Task: estimate the HSE06 result for Hg1 Mg2 Pb1 Te4 [P2/m].
Answer: volume of the unit cell 233.8 Å³ and number of formula units Z 1

Task: estimate the N12 result for Ca5 O6 Sr1 [C2/m].
Answer: volume of the unit cell 336.4 Å³ and number of atoms in the cell 24

Q: What does r2SCAN+rVV10 give for Br6 K2 Na1 Np1 [P21/c]?
A: The volume of the unit cell is 660.2 Å³ and the number of formula units Z is 2.

Task: estimate the r2SCAN+rVV10 result for F2 H1 Li1 Mg10 O10 [R-3m].
Answer: volume of the unit cell (hexagonal axes) 1329 Å³ and number of formula units Z 6

Q: What does r²SCAN give for Ga3 Os1 [P42/mnm]?
A: The volume of the unit cell (Z = 4) is 285.3 Å³.

Task: estimate the r²SCAN result for Au2 K1 Rb1 S2 [Amm2].
Answer: volume of the unit cell 348.1 Å³ and number of formula units Z 2

Task: estimate the GGA-PBEsol result for Ta2MoHg [Fm-3m].
Answer: volume of the unit cell 279.8 Å³ and number of atoms in the cell 16

Q: What does r²SCAN give for Ge2 O7 Sn2 [P-1]?
A: The volume of the unit cell (44 atoms) is 599.7 Å³ and the volume per atom is 13.63 Å³.

Task: estimate the r2SCAN+U result for F6 Mo1 Na1 [C2/m].
Answer: volume of the unit cell (Z = 2) 265.4 Å³

Q: What does GGA-PBE give for Ba1 Cr2 O4 [Fd-3m]?
A: The volume of the unit cell (56 atoms) is 756.6 Å³.

Q: What does rev-vdW-DF2 give for Ag1 Au4 Ba2 Sb3 [P-4m2]?
A: The volume of the unit cell is 267.1 Å³ and the number of atoms in the cell is 10.

Task: estimate the rev-vdW-DF2 result for Pb1 Se2 [Pa-3].
Answer: volume of the unit cell 387.3 Å³, number of formula units Z 4 and volume per atom 32.27 Å³

Q: What does r²SCAN give for hcp Co?
A: The volume of the unit cell (2 atoms) is 21.24 Å³ and the volume per atom is 10.62 Å³.

Task: estimate the r²SCAN result for Ag1 K1 La2 S4 [R3m].
Answer: volume of the unit cell (hexagonal axes, 24 atoms) 661.0 Å³

Task: estimate the PET-MAD-S 1.6 (machine-learned potential) result for ZrRuSi [Pnma].
Answer: volume of the unit cell (Z = 4) 193.0 Å³ and volume per atom 16.08 Å³

Q: What does GGA-PBE give for Cd5Hg3Te8 [Cm]?
A: The volume of the unit cell is 1158 Å³ and the number of formula units Z is 2.

Task: estimate the LDA result for Al2 Ca2 S2 Se3 [P-3m1].
Answer: volume of the unit cell 213.5 Å³ and number of atoms in the cell 9

Task: estimate the GGA-PBEsol result for Al1 Ga1 P2 [R3m].
Answer: volume of the unit cell (hexagonal axes, 12 atoms) 243.5 Å³

Q: What does r²SCAN give for C2 Hf1 N4 [Pbcn]?
A: The volume of the unit cell is 452.2 Å³, the number of atoms in the cell is 28 and the volume per atom is 16.15 Å³.

Q: What does GFN1-xTB (tight binding) give for Ge5 Si4 Sn1 [Cm]?
A: The volume of the unit cell is 478.0 Å³ and the number of atoms in the cell is 20.

Task: estimate the GGA-PBE result for Cd1 Mn1 Se2 [R3m].
Answer: volume of the unit cell (hexagonal axes) 332.8 Å³, number of formula units Z 3 and volume per atom 27.74 Å³

Q: What does r²SCAN give for Hf2 Rh1 [I4/mcm]?
A: The volume of the unit cell is 232.0 Å³ and the number of atoms in the cell is 12.

Q: What does RPBE give for argutite (GeO2)?
A: The volume of the unit cell (6 atoms) is 61.49 Å³.

Q: What does GGA-PBEsol give for Sc2InO [R-3m]?
A: The volume of the unit cell (hexagonal axes, 12 atoms) is 196.7 Å³.

Q: What does r2SCAN+rVV10 give for Ga1 S1 [C2/m]?
A: The volume of the unit cell (16 atoms) is 356.5 Å³.

Q: What does GGA-PBE give for Rh1 Zr1 [Pm-3m]?
A: The volume of the unit cell is 35.74 Å³ and the number of atoms in the cell is 2.

Q: What does MACE-MPA-0 (machine-learned potential) give for Ca2 Nb1 O6 Sn1 [I4/m]?
A: The volume of the unit cell is 260.6 Å³ and the number of formula units Z is 2.

Q: What does LDA give for Ni1 Pd1 Si1 [F-43m]?
A: The volume of the unit cell (12 atoms) is 165.2 Å³ and the volume per atom is 13.77 Å³.

Task: estimate the MACE-MPA-0 (machine-learned potential) result for LaIrSi3 [I4mm].
Answer: volume of the unit cell 183.2 Å³ and number of atoms in the cell 10

Task: estimate the HSE03 result for Ba6 Hg1 Mg1 [I4/mmm].
Answer: volume of the unit cell 855.1 Å³ and number of formula units Z 2

Task: estimate the r²SCAN result for Nb1 V3 [Cmcm].
Answer: volume of the unit cell 232.4 Å³ and number of formula units Z 4

Q: What does r²SCAN give for Co1 Ga5 [I4/mcm]?
A: The volume of the unit cell is 373.7 Å³ and the number of atoms in the cell is 24.